| Crystal | Space group | Case | Functional | Result |
|---|---|---|---|---|
| monoclinic zirconium dioxide | - | pair made of a Ca atom occupying a Zr lattice site and a Ta atom occupying a Zr lattice site | r²SCAN | lowest obtained energy ΔE_min at 4.56 Å defect spacing and charge -1, measured from the closest-pair configuration 0.23 eV |
| 2H-aluminum nitride | - | pair made of a Ga atom occupying an Al lattice site and a S atom occupying a N lattice site | r²SCAN | lowest obtained energy ΔE_min at 3.08 Å defect spacing and charge +1, measured from the closest-pair configuration 0.12 eV; lowest obtained energy ΔE_min at 3.64 Å defect spacing and charge +1, measured from the closest-pair configuration 0.14 eV; lowest obtained energy ΔE_min at 4.37 Å defect spacing and charge +1, measured from the closest-pair configuration 0.15 eV |
| boron nitride (BN) | F-43m, #216 | pair made of a Mg atom occupying a B lattice site and an O atom occupying a N lattice site | r²SCAN | lowest obtained energy ΔE_min at 2.99 Å defect spacing and charge 0, measured from the closest-pair configuration 1.22 eV |
| β-Ga2O3 | C2/m | Si on Ga's site next to Sn on Ga's site | r²SCAN | lowest obtained energy ΔE_min at 4.47 Å defect spacing and charge +2, measured from the closest-pair configuration -0.05 eV |
| zincite (zinc(II) oxide) | - | pair made of an Al atom occupying a Zn lattice site and an Al atom occupying a Zn lattice site | r²SCAN | lowest obtained energy ΔE_min at 4.56 Å defect spacing and charge +2, measured from the closest-pair configuration -0.26 eV |
| B1 magnesia | - | pair made of a Ga atom occupying a Mg lattice site and a N atom occupying an O lattice site | r²SCAN | lowest obtained energy ΔE_min at 3.64 Å defect spacing and charge 0, measured from the closest-pair configuration 0.83 eV; lowest obtained energy ΔE_min at 4.7 Å defect spacing and charge 0, measured from the closest-pair configuration 0.82 eV |
| corundum (aluminum oxide) | - | pair made of a Ge atom occupying an Al lattice site and a La atom occupying an Al lattice site | r²SCAN | lowest obtained energy ΔE_min at 3.85 Å defect spacing and charge +1, measured from the closest-pair configuration 0.50 eV |